Computed values

formula	space group	functional	bulk elastic modulus [GPa]
Cs<sub>3</sub>Cu<sub>2</sub>I	P4/mmm, #123	r2SCAN meta-GGA	10
BiCa<sub>2</sub>GaO<sub>6</sub>	P2<sub>1</sub>/c, #14	r2SCAN meta-GGA	153
Ba<sub>3</sub>CuN<sub>2</sub>O	P4/mmm, #123	DFT-LDA	81
AlBPSb	Fmm2, #42	PET-OMat-S (machine-learned potential)	83